Cd4GeS5 [No. 139]
functional: r2SCAN
remark: doubtful: differences from other cells or methods may come from unequal k-meshes, smearings or other settings; without LO-TO splitting
highest Γ-point phonon frequency: 258 1/cm

I23 Bi12GeO20(100) on P63mc BeO(11-20)
functional: r²SCAN+rVV10
smallest cross-interface atomic separation: 1.63 Å